Calculated properties

crystal, symmetry, case, functional, E_surf [J m-2]
Fe2GeO5(001) surface, P-1, -, r²SCAN+U, 0.88
CsAu3Te3, Pm-3n, (111) surface, r²SCAN+rVV10, 0.29